First-principles data

crystal  space group  theory  result
In₂AuAgS₄  No. 121  r²SCAN+rVV10  ab-plane hole mass 0.77 mₑ; hole effective mass along c 0.85 mₑ
Pb₅I₂F₈  No. 160  r²SCAN+rVV10  ab-plane hole mass 1.2 mₑ
Cr₂ScRbO₈  No. 12  r2SCAN  effective mass of holes in the b direction 1.7 mₑ; m* of holes at 27° from the a-axis 5.9 mₑ; effective mass of holes at 27° to the ab-plane normal 19 mₑ
Ca₃SeS₂  No. 71  r2SCAN  effective mass of holes in the a direction 0.48 mₑ; hole effective mass along c 0.93 mₑ; effective mass of holes in the b direction 1.2 mₑ
Rb₅H₃Cl₂  No. 12  r²SCAN+rVV10  effective mass of holes in the b direction 3.3 mₑ; effective hole mass along a direction tilted 2° from the normal to the b–c plane 6.8 mₑ; hole effective mass at 2 degrees from the crystallographic c direction 22 mₑ
Rb₅PSe₄Cl₂  No. 38  r²SCAN+rVV10  effective mass of holes in the b direction 1.3 mₑ; hole effective mass along c 2.1 mₑ
Ti₄Nd₃O₁₂  No. 62  r²SCAN+U  hole effective mass along c 8.8 mₑ; effective mass of holes in the a direction 23 mₑ
PtLi₆Na₂O₆  No. 148  r2SCAN  ab-plane hole mass 4.0 mₑ; hole effective mass along c 2.8 mₑ
Cr₂SrTl₂O₈  No. 166  r2SCAN  ab-plane hole mass 1.5 mₑ; hole effective mass along c 2.5 mₑ
Tl2CaSnCl6  R3  r²SCAN+rVV10  ab-plane hole mass 2.1 mₑ; hole effective mass along c 2.8 mₑ
C9H18Cu2N7  P-1  r²SCAN+rVV10  hole effective mass along a direction 19° from [101̄] 7.4 mₑ; hole effective mass mh* at 15° from the b* axis 15 mₑ; hole effective mass along a direction 17° from [101] 47 mₑ
Al₂Au₂SeS₃  No. 5  r2SCAN  m* of holes at 18° from the a-axis 0.41 mₑ; effective mass of holes in the b direction 1.3 mₑ; effective mass of holes at 18° to the ab-plane normal 2.4 mₑ
NH₄Co(HCO₂)Cl₂  No. 15  r²SCAN+U+rVV10  hole effective mass at 14 degrees from the crystallographic c direction 3.1 mₑ; effective mass of holes in the b direction 3.3 mₑ; effective hole mass along a direction tilted 14° from the normal to the b–c plane 6.8 mₑ
C₅H₅CuN₆O  No. 14  r²SCAN+rVV10  effective mass of holes in the a direction 1.3 mₑ; effective mass of holes in the b direction 5.0 mₑ
Na5Tb4Si4O16F  I-4  r2SCAN  ab-plane hole mass 19 mₑ; hole effective mass along c 4.7 mₑ
YZnInTe3  Pnma  r²SCAN+rVV10  effective mass of holes in the b direction 0.46 mₑ; hole effective mass along c 0.46 mₑ; effective mass of holes in the a direction 0.75 mₑ
IrCd₂Na₂O₆  No. 12  r2SCAN  m* of holes at 2° from the a-axis 1.4 mₑ; effective mass of holes in the b direction 3.5 mₑ; effective mass of holes at 2° to the ab-plane normal 9.2 mₑ
LaS2Br2  C2/m  r²SCAN+rVV10  hole effective mass along a direction 4° from [101̄] 15 mₑ; effective mass of holes in the b direction 24 mₑ; hole effective mass along a direction 8° from [101] 35 mₑ
C16H7CuN9  P-1  r²SCAN+rVV10  m* of holes at 2° from the a-axis 3.4 mₑ; hole effective mass at 7 degrees from the crystallographic c direction 12 mₑ
Li2TlPdBr6  P-1  r²SCAN+rVV10  effective hole mass along a direction tilted 22° from the normal to the b–c plane 0.93 mₑ; hole effective mass at 37 degrees from the crystallographic c direction 3.0 mₑ; effective mass of holes at 32° to the b-axis 10 mₑ
Rb3DyCl6  P21/c  r²SCAN+rVV10  effective mass of holes at 4° to the ab-plane normal 6.5 mₑ; effective mass of holes in the b direction 17 mₑ; m* of holes at 4° from the a-axis 24 mₑ
C12H9ClN2O4S  Cc  r²SCAN+rVV10  hole effective mass at 5 degrees from the crystallographic c direction 9.0 mₑ; effective mass of holes in the b direction 9.1 mₑ; effective hole mass along a direction tilted 5° from the normal to the b–c plane 34 mₑ
ThAuLiTe₃  No. 63  r²SCAN+rVV10  effective mass of holes in the a direction 0.22 mₑ; hole effective mass along c 0.98 mₑ
La₂SrGeN₄  No. 63  r2SCAN  effective mass of holes in the a direction 1.1 mₑ; hole effective mass along c 2.9 mₑ; effective mass of holes in the b direction 9.8 mₑ